Calculated properties

iron-tantalum-boron amorphous alloy (75 at.% Fe, 7 at.% Ta and 18 at.% B) was studied in r2SCAN (remark: a learned potential made the glass), where its vibrational entropy at 300 K equals 3.14 k_B per atom and its zero-point energy equals 46.4 meV/atom.
NiCuGa₆ (Cmmm) was studied in r2SCAN, where its energy above hull equals 57 meV/atom, its cohesive energy equals 3.32 eV/atom, its states at Fermi level equals 0.29 per eV per atom, its unenhanced Sommerfeld coefficient equals 5.52 mJ/(mol K²) and its density equals 6.98 g/cm³.
TmAgPb (P6̄2m) was studied in r2SCAN (remark: 4f levels left out), where its energy above hull equals 22 meV/atom, its states at Fermi level equals 0.12 per eV per atom, its unenhanced Sommerfeld coefficient equals 0.87 mJ/(mol K²), its density equals 11.25 g/cm³ and its formation energy with spin-orbit coupling equals -0.446 eV/atom.
Hf₄AlSnN₂ (P6̄m2) was studied in r2SCAN, where its energy above hull equals 69 meV/atom, its cohesive energy equals 6.36 eV/atom, its states at Fermi level equals 0.33 per eV per atom, its unenhanced Sommerfeld coefficient equals 6.16 mJ/(mol K²), its density equals 11.46 g/cm³ and its formation energy with spin-orbit coupling equals -1.127 eV/atom.
Within PBEsol+DMFT, 1T-titanium diselenide (TiSe2) (P3̄m1) is found to have an electronic heat capacity coefficient γ of 1.719 mJ/(mol K²).
Within r²SCAN+rVV10, Cs₃AgPo (P6₃/m) is found to have an energy above hull of 43 meV/atom, a cohesive energy of 2.23 eV/atom, a states at Fermi level of 0.28 per eV per atom, an unenhanced Sommerfeld coefficient of 3.30 mJ/(mol K²), a density of 4.85 g/cm³ and a formation energy with spin-orbit coupling of -0.602 eV/atom.
Within r2SCAN, CrNi₃Pd₁₂ (P4/mmm) is found to have an energy above hull of 48 meV/atom, a cohesive energy of 4.17 eV/atom, a states at Fermi level of 1.31 per eV per atom, an unenhanced Sommerfeld coefficient of 49.3 mJ/(mol K²) and a density of 11.01 g/cm³.
Ag₂HfF₆ (P6̄2m) was studied in r2SCAN, where its isochoric heat capacity (50 K) equals 54.0 J/(mol K), its isochoric heat capacity (100 K) equals 106.2 J/(mol K), its isochoric heat capacity (200 K) equals 169.2 J/(mol K), its isochoric heat capacity (298 K) equals 195.3 J/(mol K), its isochoric heat capacity (600 K) equals 216.0 J/(mol K) and its isochoric heat capacity (1000 K) equals 221.4 J/(mol K).
InPd₄BiSb₂ (Cm) (Imm2 order) was studied in PBEsol+DMFT, where its electronic heat capacity coefficient γ equals 7.280 mJ/(mol K²).
Within PET-MAD, harmonic, on a structure that the potential relaxed and DFT didn't, Ta₄B₃ (Cmcm) is found to have a ratio of the lowest phonon gap's upper edge to its lower (1 if there is no gap) by a learned potential of 2.23, a zero-point energy by a learned potential of 62.0 meV per atom and a vibrational entropy at 298 K by a learned potential of 153.3 J/(mol K).
BaSi₂P₂ (P4₂mc) was studied in r2SCAN, where its isochoric heat capacity (50 K) equals 27.0 J/(mol K), its isochoric heat capacity (100 K) equals 57.5 J/(mol K), its isochoric heat capacity (200 K) equals 93.0 J/(mol K), its isochoric heat capacity (298 K) equals 107.5 J/(mol K), its isochoric heat capacity (600 K) equals 120.0 J/(mol K) and its isochoric heat capacity (1000 K) equals 123.0 J/(mol K).
Within r2SCAN, BaCo₂In₉ (P6/mmm) is found to have an energy above hull of 15 meV/atom, a cohesive energy of 2.96 eV/atom, a states at Fermi level of 0.18 per eV per atom, an unenhanced Sommerfeld coefficient of 5.0 mJ/(mol K²) and a density of 7.59 g/cm³.
Within r2SCAN, MgTiPd₆ (P4/mmm) is found to have an energy above hull of 0.0 meV/atom, a cohesive energy of 4.46 eV/atom, a states at Fermi level of 0.77 per eV per atom, an unenhanced Sommerfeld coefficient of 14.56 mJ/(mol K²) and a density of 9.85 g/cm³.
Within PBEsol+DMFT, Hf₃TiBi₂As₂ (P3m1) is found to have an electronic heat capacity coefficient γ of 5.976 mJ/(mol K²).
KNdO₂ (P6₃/mmc) was studied in a learned potential, harmonic, at constant volume, on a structure that the potential relaxed and DFT didn't, where its harmonic heat capacity at 298 K by a learned potential equals 88.4 J/(mol K).
V2CrSi6 (C222) was studied in r2SCAN, where its energy above hull equals 16 meV/atom, its cohesive energy equals 4.92 eV/atom, its states at Fermi level equals 0.22 per eV per atom, its unenhanced Sommerfeld coefficient equals 4.68 mJ/(mol K²) and its density equals 4.85 g/cm³.
SrPd₂ZnGa (I4̄m2) was studied in r2SCAN, where its energy above hull equals 66 meV/atom, its cohesive energy equals 3.49 eV/atom, its states at Fermi level equals 0.39 per eV per atom, its unenhanced Sommerfeld coefficient equals 4.60 mJ/(mol K²) and its density equals 7.20 g/cm³.
Pt₆Si₅ (P2₁/m) was studied in r²SCAN, quasi-harmonic to first order, at constant pressure, with the electrons' part, if any, where its heat capacity at constant pressure at 300 K by r2SCAN equals 254 J/(mol K).
CoPtCu₆ (P6̄m2) was studied in PBEsol+DMFT, where its electronic heat capacity coefficient γ equals 60.568 mJ/(mol K²).
Within r2SCAN, SrMg2Pd2 (I4/mmm) is found to have an energy above hull of 73 meV/atom, a cohesive energy of 3.22 eV/atom, a states at Fermi level of 0.46 per eV per atom, an unenhanced Sommerfeld coefficient of 5.40 mJ/(mol K²) and a density of 5.17 g/cm³.
La₃CoSi₃ (P1̄) was studied in r2SCAN, where its energy above hull equals 64 meV/atom, its cohesive energy equals 5.03 eV/atom, its states at Fermi level equals 0.51 per eV per atom, its unenhanced Sommerfeld coefficient equals 8.40 mJ/(mol K²) and its density equals 5.71 g/cm³.
Within PBEsol+DMFT, Nb₂CuCS₂ (P3m1) (-1% biaxial strain in the (11-20) plane) is found to have an electronic heat capacity coefficient γ of 4.374 mJ/(mol K²).
Within r²SCAN+rVV10, CsPtUTe₃ (Cmcm) is found to have an energy above hull of 32 meV/atom, a cohesive energy of 4.36 eV/atom, a states at Fermi level of 0.35 per eV per atom, an unenhanced Sommerfeld coefficient of 4.92 mJ/(mol K²), a density of 7.82 g/cm³ and a formation energy with spin-orbit coupling of -0.942 eV/atom.
Nb₃SiC (Cmcm) was studied in r2SCAN, where its isochoric heat capacity (50 K) equals 13.5 J/(mol K), its isochoric heat capacity (100 K) equals 47.0 J/(mol K), its isochoric heat capacity (200 K) equals 85.5 J/(mol K), its isochoric heat capacity (298 K) equals 102.5 J/(mol K), its isochoric heat capacity (600 K) equals 118.0 J/(mol K) and its isochoric heat capacity (1000 K) equals 122.0 J/(mol K).